Q: What does r2SCAN meta-GGA give for InLuO3 (P63cm)?
A: The magnetic moment is 0.00 Bohr magnetons per atom.

Task: estimate the r2SCAN+U+rVV10 result for MoCaLi2Cl8 (P-1).
Answer: magnetic moment 0.00 Bohr magnetons per atom

Q: What does r2SCAN meta-GGA give for AlCo3 (Pm-3m)?
A: The magnetic moment is 1.14 Bohr magnetons per atom.

Q: What does HSEsol give for Sr2CsI5 (Cmcm)?
A: The magnetic moment is 0.00 Bohr magnetons per atom.

Q: What does r2SCAN meta-GGA give for MnAs4 (C2/m)?
A: The magnetic moment is 0.00 Bohr magnetons per atom.

Task: estimate the r2SCAN+rVV10 result for Bi3RhCo (Cmmm).
Answer: magnetic moment 0.02 Bohr magnetons per atom

Q: What does r2SCAN+U+rVV10 give for VGa2O4 (Imma)?
A: The magnetic moment is 0.00 Bohr magnetons per atom.

Task: estimate the r2SCAN+U result for MoCa2O4F (C2/m).
Answer: magnetic moment 0.00 Bohr magnetons per atom